{"compound": "Zn3Cu2Nb", "space_group": "P4/mmm, #123", "method": "r²SCAN", "shear modulus [GPa]": 61.8, "Young's modulus [GPa]": 162, "Poisson ratio": 0.31, "density [g/cm³]": 8.49, "hydrostatic bulk modulus [GPa]": 144, "universal anisotropy index": 1.9}
{"compound": "ScBiO3", "space_group": "R3c, #161", "system": "point defect H_i, optimal growth conditions for forming the defect", "method": "r2SCAN with HSE06 band edges", "formation energy with Fermi level at valence band top (charge +1) [eV]": -1.43, "formation energy with Fermi level at valence band top (charge -1) [eV]": 4.81}
{"compound": "Au4Ca2Ba", "space_group": "Immm, #71", "method": "r²SCAN", "plasma frequency [eV]": 3.68, "rms Fermi velocity [×10⁵ m/s]": 6.05, "resistivity times mean free path [×10⁻¹⁶ Ω m²]": 24.2, "lowest plasma frequency [eV]": 3.20, "highest plasma frequency [eV]": 4.00, "resistivity times mean free path along best axis [×10⁻¹⁶ Ω m²]": 20.8}
{"compound": "ordered Ba1.5Sr0.5Zn", "space_group": "P4/mmm, #123", "method": "r²SCAN", "plasma frequency [eV]": 2.61, "rms Fermi velocity [×10⁵ m/s]": 3.81, "resistivity times mean free path [×10⁻¹⁶ Ω m²]": 29.1, "lowest plasma frequency [eV]": 1.97, "highest plasma frequency [eV]": 2.88, "resistivity times mean free path along best axis [×10⁻¹⁶ Ω m²]": 24.0}
{"compound": "ordered Zr0.5Ti0.5Se2", "space_group": "P2/m, #10", "system": "negative charge carriers (e⁻)", "method": "r2SCAN + spin-orbit coupling", "remark": "The undoped crystal's own electrons and holes change the coefficient by 10 μV/K or more up to 10²⁰ per cm³ at 300 K, up to 10²⁰ at 600 K and up to 10²¹ at 900 K, and the second set's often at heavier doping and lower temperature too. Those values, of which some even have their sign reversed, hang on the overlap, and on giving electrons and holes the same relaxation time. r2SCAN can close a real gap. HSE06 gives these bands a gap of 0.23 eV", "highest power factor over relaxation time (with a coefficient of at least 100 microvolt per K, 300 K) [×10¹⁰ W/(m K² s)]": 15}
{"compound": "Zn4SeS3", "space_group": "P-43m", "system": "Li on Zn's site", "method": "r2SCAN with HSE06 band edges", "remark": "further charges may be stable", "unpaired electrons (charge 0)": 1, "unpaired electrons (charge -1)": 0.00}
{"compound": "CuBa2Cl6", "space_group": "I4/mmm, #139", "method": "SevenNet-0 (machine-learned potential)", "volume [Å³ per atom]": 26}
{"compound": "Cd (10-10) (P6_3/mmc) with a TaC (100) (Fm-3m) overlayer", "method": "r2SCAN+rVV10", "work of separation [J/m²]": 1.19, "shortest distance across [Å]": 2.45, "contact potential [eV]": -0.395}
{"compound": "Au2Sr3Ba2", "space_group": "C2/m, #12", "method": "r²SCAN", "states at the Fermi level [per eV per atom]": 0.71}
{"compound": "NbH", "space_group": "Cccm, #66", "method": "r²SCAN", "mean Bader basin volume (Nb) [Å³]": 16.0, "mean Bader basin volume (H) [Å³]": 4.8}
{"compound": "Cs2MgGeS4", "space_group": "P42/nnm", "system": "(100) surface", "method": "HSE06, as a correction to r2SCAN+rVV10", "surface ionisation energy by HSE06 [eV]": 4.73, "surface electron affinity by HSE06 at the most stable face [eV]": 2.13}
{"compound": "Hf0.9Al0.05Si0.05OxNy glass (N/(N+O) = 0.5)", "method": "r2SCAN+rVV10", "remark": "a learned potential made the glass; this method failed its lab check; its conductivities tend to be low", "Allen-Feldman thermal conductivity (600 K) [W/(m K)]": 0.943}
{"compound": "SnZn2Se4", "space_group": "I-42m, #121", "system": "300 K", "method": "r2SCAN+rVV10", "lattice thermal conductivity within one 100 nm grain (a) [W/(m K)]": 2.7, "lattice thermal conductivity within one 100 nm grain (b) [W/(m K)]": 2.7, "lattice thermal conductivity within one 100 nm grain (c) [W/(m K)]": 3.9}
{"compound": "Li4Sc3Si4", "space_group": "Immm, #71", "system": "using the Sc3Cu4Si4 cell parameters", "method": "r²SCAN", "density of states within about 0.4 eV of the Fermi level [states/eV per atom]": 0.228}
{"compound": "PtCs2Sb2", "space_group": "Cmcm, #63", "method": "revTPSS", "electron effective mass [electron masses]": 0.30}
{"compound": "Ga2InN2As", "space_group": "Imm2, #44", "method": "HSE06", "calculated band gap [eV]": 0.0}
{"compound": "ordered AlTa0.75Nb0.25O4", "space_group": "C2, #5", "method": "HSE06+BSE", "binding energy of the lowest direct exciton [eV]": 0.798, "refractive index at 589 nm with excitons": 2.230}
{"compound": "OsCeNaH6", "space_group": "F-43m, #216", "method": "HSE06", "calculated band gap [eV]": 3.3}
{"compound": "Sn2As2Te5", "space_group": "P-3m1, #164", "method": "HSE06", "calculated band gap [eV]": 0.3}
{"compound": "ScCo2O6", "space_group": "P-31m, #162", "method": "LDA", "calculated band gap [eV]": 0.0}
{"compound": "TiPb4O6", "space_group": "Cc, #9", "method": "r²SCAN", "calculated least direct gap [eV]": 2.84, "calculated band gap with spin-orbit coupling [eV]": 2.52}
{"compound": "Pt2RhTi", "space_group": "P4/mmm, #123", "method": "r²SCAN", "interband ε2 (0.5 eV)": 10, "interband ε2 (0.75 eV)": 29, "interband ε2 (1 eV)": 36, "interband ε2 (1.25 eV)": 36, "interband ε2 (1.5 eV)": 34, "interband ε2 (2 eV)": 46}
{"compound": "Al3Sc2BN6", "space_group": "R3, #146", "method": "HSE12s", "calculated smallest direct gap [eV]": 4.859}
{"compound": "ordered Sc0.5In0.25Al0.25N", "space_group": "Cmmm, #65", "method": "PBEsol", "lowest optical phonon at the zone centre (negative if imaginary) [cm⁻¹]": 136.7}
{"compound": "BaSrCuZn", "space_group": "R3m", "system": "on the lattice of BaSrPtZn", "method": "HSE12+SOC", "remark": "doubtful", "mean Fermi velocity [10⁵ m/s]": 4.984}
{"compound": "Ca2Fe7O11", "space_group": "C2/m", "method": "HSE06", "formation energy [eV per atom]": -2.0}
{"compound": "ordered BeHg0.5Zn0.5Te2", "space_group": "P3m1, #156", "method": "PBEsol", "bulk modulus [GPa]": 51}
{"compound": "Mg2HgCdS4", "space_group": "I-42m", "system": "(102) surface, ending in Mg2HgCdS4 over Mg2HgCdS4, from the bulk band edges", "method": "HSE06", "surface electron affinity [eV]": 4.2}
{"compound": "A15 V3Ga", "space_group": "Pm-3n", "method": "r²SCAN", "remark": "In frozen waves, with the same functional and other k-points, the mode nearest to the one at 209 cm⁻¹ lies at 198, so that frequency is doubtful", "highest mode slope [cm-1/GPa]": 2.0, "highest mode Gruneisen parameter": 0.97, "least Gruneisen parameter of modes from 50 cm-1": 0.72, "bulk modulus [GPa]": 136}
{"compound": "Sc11Ni4In9", "space_group": "Cmmm", "method": "r²SCAN", "states at the Fermi level per eV per atom of its element (Sc 3d)": 0.63, "states at the Fermi level per eV per atom of its element (Ni 3d)": 0.25, "states at the Fermi level per eV per atom of its element (In 5s)": 0.024, "states at the Fermi level per eV per atom of its element (In 5p)": 0.22}
{"compound": "NiPSe", "space_group": "P213", "method": "r²SCAN", "states at the Fermi level per eV per atom of its element (Ni 3d)": 0.78, "states at the Fermi level per eV per atom of its element (P 3p)": 0.28, "states at the Fermi level per eV per atom of its element (Se 4p)": 0.37}
{"compound": "Al7C3N3", "space_group": "P6_3mc, #186", "method": "r²SCAN", "calculated band gap [eV]": 0.0}